{"compound": "Rh6PtGa", "space_group": "C2/m", "method": "r²SCAN", "remark": "metallic, and in good metals electrons carry most of the heat", "bulk/shear modulus ratio": 2.33, "speed of longitudinal sound waves [km/s]": 5.58, "shear wave velocity [km/s]": 2.92, "Debye sound velocity v_D [km/s]": 3.27, "Debye temperature T_D [K]": 404, "theoretical minimum κ_L [W m-1 K-1]": 1.1}
{"compound": "YWO4Br", "space_group": "P-1", "method": "r²SCAN", "bulk/shear modulus ratio": 2.18, "speed of longitudinal sound waves [km/s]": 3.99, "shear wave velocity [km/s]": 2.13, "Debye sound velocity v_D [km/s]": 2.38, "Debye temperature T_D [K]": 270, "theoretical minimum κ_L [W m-1 K-1]": 0.67}
{"compound": "Pt2Cu5Au2", "space_group": "C2/m", "method": "r²SCAN", "remark": "metallic, and in good metals electrons carry most of the heat", "bulk/shear modulus ratio": 3.64, "speed of longitudinal sound waves [km/s]": 4.10, "shear wave velocity [km/s]": 1.84, "Debye sound velocity v_D [km/s]": 2.07, "Debye temperature T_D [K]": 258, "theoretical minimum κ_L [W m-1 K-1]": 0.76}
{"compound": "BaAuInAl2", "space_group": "I4mm", "method": "r²SCAN", "remark": "metallic, and in good metals electrons carry most of the heat", "bulk/shear modulus ratio": 1.79, "speed of longitudinal sound waves [km/s]": 3.92, "shear wave velocity [km/s]": 2.22, "Debye sound velocity v_D [km/s]": 2.47, "Debye temperature T_D [K]": 253, "theoretical minimum κ_L [W m-1 K-1]": 0.55}